Simulation summary

1. Sr$_7$TaO$_8$ [I4/mmm], large pair separation: OFR2 (remark: doubtful: it includes the strain energy of another functional's geometry) defect pairing energy (negative when pairing is favourable) -1.494 eV
2. LaY5Ta2O14 [C2/m], far pair: vdW-DF-C09 (remark: doubtful: it includes the strain energy of another functional's geometry) defect pairing energy (negative when pairing is favourable) -0.026 eV
3. WV$_2$O$_5$N [Cm], intermediate pair: HSEsol (remark: doubtful: it includes the strain energy of another functional's geometry) defect pairing energy (negative when pairing is favourable) -0.459 eV
4. Pt$_4$Ag$_2$Se$_7$S [P1], intermediate pair: PET-OMAD-S (machine-learned potential) defect pairing energy (negative when pairing is favourable) -0.003 eV